Task: estimate the r²SCAN result for orthorhombic PtO2 (space group Pnma, #62).
Answer: unit cell volume 282.5 Å³ and number of atoms in the cell 24

Task: estimate the optB86b-vdW result for triclinic PbAu8O3(SeO3)7 (space group P1, #1).
Answer: unit cell volume 611.2 Å³ and number of formula units Z 1

Q: What does PBEsol give for hexagonal PdGa5 (space group P-62m, #189)?
A: The unit cell volume (Z = 1) is 98.57 Å³.

Q: What does PET-OMAD-S (machine-learned potential) give for TiCu2Al (space group Fm-3m)?
A: The conventional cell volume is 211.4 Å³ and the number of formula units Z is 4.

Q: What does PET-OMat-S (machine-learned potential) give for tetragonal MnFeAs (space group P4/nmm, #129)?
A: The unit cell volume is 81.84 Å³ and the number of atoms in the cell is 6.

Task: estimate the HSE06 result for tetragonal MgLi2SiSe4 (space group I-42m, #121).
Answer: cell volume V (Z = 2) 373.6 Å³

Task: estimate the r²SCAN result for CsMg2Cd2As3 (space group P4mm).
Answer: cell volume V (Z = 1) 220.0 Å³

Q: What does PBEsol give for Ni2Fe (space group P2/m)?
A: The unit cell volume (6 atoms) is 63.99 Å³.